Simulation summary

| Crystal | Space group | Functional | Cell volume V [Å³] | Number of atoms in the cell | Volume per atom [Å³] |
|---|---|---|---|---|---|
| Ge$_2$S$_5$Sc$_2$ | P$\bar{3}$m1 | rev-vdW-DF2 | 186.0 | 9 | 20.67 |